Simulation summary

According to HSE06+BSE, thallium(I) hexafluoroantimonate (TlSbF6) (C2/m) has a binding energy of the lowest Q = 0 exciton of 2.087 eV, an E_opt (first bright exciton) of 3.818 eV and a refractive index at λ = 589 nm from the Bethe–Salpeter equation of 1.649.